{"formula": "Cu2AlS3", "sg": "Cc, No. 9", "xc": "r2SCAN", "states at the Fermi level per eV per atom of its element (Cu 3d)": 0.75, "states at the Fermi level per eV per atom of its element (Al 3p)": 0.047, "states at the Fermi level per eV per atom of its element (S 3p)": 0.56}
{"formula": "ScTaCo2Sb2", "sg": "Pmn21", "case": "121Sb Mössbauer spectrum", "xc": "r2SCAN", "mean isomer shift against InSb [mm/s]": 2.96}